First-principles data

hexagonal intermetallic NbNi$_6$Al [No. 187]
functional: DFT-HSE06
remark: doubtful: it includes the strain energy of another functional's geometry
energy of formation: -0.28 eV/atom

monoclinic KTl$_3$In$_2$Br$_6$ (potassium thallium indium bromide) [No. 12]
functional: r²SCAN+rVV10
electrons per atom (filled shells, K 3p): 6.0
band centre from the valence band top (filled shells, K 3p): -13.22 eV
electrons per atom (filled shells, Tl 6s): 2.0
band centre from the valence band top (filled shells, Tl 6s): -4.32 eV
electrons per atom (filled shells, Tl 6p): 0.8
electrons per atom (filled shells, In 5s): 1.9

monoclinic FeTi$_4$S$_8$ (iron titanium sulfide) [No. 12]
functional: DFT-r2SCAN
energy of formation: -1.43 eV/atom

tetragonal LaTiSb$_2$ (lanthanum titanium antimonide) [No. 129]
functional: r²SCAN+rVV10
mean Bader charge (La): 1.46 e
mean Bader charge (Ti): 0.90 e
mean Bader charge (Sb): -1.18 e

orthorhombic intermetallic CaAg$_2$Ga$_5$ [No. 71]
functional: DFT-r2SCAN
electrons per atom (filled shells, Ag 4d): 9.7
band centre from the Fermi level (filled shells, Ag 4d): -5.58 eV
electrons per atom (filled shells, Ga 4s): 1.2
band centre from the Fermi level (filled shells, Ga 4s): -6.15 eV
electrons per atom (filled shells, Ga 4p): 2.2
band centre from the Fermi level (filled shells, Ga 4p): -3.66 eV

trigonal intermetallic Pt$_3$CuAg$_2$ [No. 164]
functional: DFT-r2SCAN
width of hyperbolic range: 0.00 eV
mean interband ε2 from 800 to 2500 nm: 31

monoclinic RbUPuO$_6$ (rubidium uranium plutonium oxide) [No. 12]
functional: r²SCAN+U
field gradient Vzz (Rb): 1.01 ×10²¹ V/m²
field gradient's asymmetry (Rb): 0.71
quadrupole coupling size (Rb): 3.26 MHz
highest NQR line (Rb): 1.76 MHz

monoclinic NaLiGe$_2$Br$_6$ [No. 15]
functional: DFT-HSE06
calculated band gap: 3.93 eV